DFT results

Al<sub>4</sub>Ni<sub>2</sub>MoNb in P-4m2, tetragonal, neutral V<sub>Mo</sub>, 32-site supercell by r2SCAN meta-GGA → mean outward shift of the defect site's first shell of neighbours -0.060 Å, largest shift of a host atom 0.188 Å
Cu<sub>2</sub>LaSb<sub>2</sub>S<sub>2</sub>O<sub>4</sub> in I4/mmm, tetragonal, neutral V<sub>Sb</sub>, 44-site supercell by r2SCAN+D3(BJ) → mean outward shift of the defect site's first shell of neighbours 0.407 Å, largest shift of a host atom 0.410 Å
YAuSi in P31m, neutral Si vacancy (next to 6 Au and 3 Y), 27-atom cell by r2SCAN meta-GGA → mean outward shift of the defect site's first shell of neighbours -0.072 Å, largest shift of a host atom 0.283 Å
GaRu<sub>4</sub>Zr<sub>3</sub> in P4/mmm, tetragonal, neutral Ga<sub>Zr</sub> (8-fold site), 32-site supercell by r2SCAN meta-GGA → mean outward shift of the defect site's first shell of neighbours -0.011 Å, largest shift of a host atom 0.104 Å
AlMo<sub>4</sub>W<sub>2</sub>Ti in R-3m, rhombohedral, neutral W<sub>Ti</sub>, 32-site supercell by r2SCAN meta-GGA → mean outward shift of the defect site's first shell of neighbours -0.007 Å, largest shift of a host atom 0.009 Å
VRh3 in P63/mmc, neutral Rh-on-V antisite, 24-atom cell by r2SCAN meta-GGA → mean outward shift of the defect site's first shell of neighbours 0.011 Å, largest shift of a host atom 0.034 Å
TaSi<sub>2</sub>C<sub>3</sub> in Cm, monoclinic, neutral V<sub>Si</sub> (site 4 of 4), 36-site supercell by r2SCAN meta-GGA → mean outward shift of the defect site's first shell of neighbours 0.332 Å, largest shift of a host atom 0.367 Å
Ag2In2SiSe6 in Cc, neutral Se vacancy (site 4 of 6), 44-atom cell by HSE06 hybrid DFT (remark: doubtful: the result may have an error that comes from the set-up or the analysis) → mean outward shift of the defect site's first shell of neighbours -0.261 Å
2H delafossite copper(I) gallium oxide, neutral Ga<sub>Cu</sub>, 32-site supercell by r2SCAN meta-GGA → mean outward shift of the defect site's first shell of neighbours 0.083 Å, largest shift of a host atom 0.088 Å
BiAlSr<sub>2</sub>O<sub>6</sub> in I4/m, tetragonal, neutral V<sub>Sr</sub>, 30-site supercell by r2SCAN meta-GGA → mean outward shift of the defect site's first shell of neighbours 0.121 Å, largest shift of a host atom 0.265 Å